First-principles data

Compound	System	Method	Remark	Zero-phonon line for hole capture in charge state +1 [eV]	Franck–Condon relaxation energy on hole trapping by the +1 charge state [eV]	avg. phonon energy (h⁺ capture at q = +1) [meV]	Classical barrier for nonradiative hole capture in charge state +1 [eV]	Eem (radiative h⁺ capture, initial charge +1) [eV]	Emission bandwidth at 300 K for hole capture by a center of charge +1 [eV]
A-type lanthanum(III) oxide	tantalum at the lanthanum position	r²SCAN with HSE06 band edges	further charges may be stable	4.23	1.37	52	1.51	2.87	0.72